DFT results

chalcopyrite cadmium germanium arsenide (space group No. 122)
functional: SCAN
volume of the unit cell (16 atoms): 403.0 Å³